Computed values

Cs2KGaP2 in No. 72 / r2SCAN meta-GGA / net moment 0.00 μB/formula unit
Sb4Te2Se in No. 166 / r2SCAN+rVV10 / total spin moment 0.00 μB per formula unit
Ag2IBr in No. 122 / r2SCAN+rVV10 / total spin moment per formula unit 0.00 μB
Li4Ca3V2N6 in No. 12 / r2SCAN+rVV10 / total spin moment 0.00 μB/formula unit
CrB-type SrSi in No. 63 / rev-vdW-DF2 / magnetic moment 0.00 μB per formula unit
BaCu(SeO3)2 in P21/c / r2SCAN+U / total spin moment per formula unit 1.0 μB
LaGd3Cd12 in P-6m2 / DFT (PBEsol) (remark: another spin order may be lower) / total magnetic moment per formula unit 21.84 Bohr magnetons
Pd8RuSe15 in R3 / r2SCAN+rVV10 / total magnetic moment per formula unit 0.00 Bohr magnetons
MgPd4Cu in No. 65 / r2SCAN meta-GGA / total spin moment per formula unit 0.00 μB
NpCuPO in No. 129 / HSE06 hybrid DFT (remark: other calculations of this phase find no net moment) / net magnetic moment 3.01 μB/formula unit
Sb16S3F42 in No. 1 / r2SCAN+rVV10 / magnetic moment per formula unit 0.00 μB
Bi17As2 in No. 12 / r2SCAN+rVV10 / total magnetic moment per formula unit 0.00 μB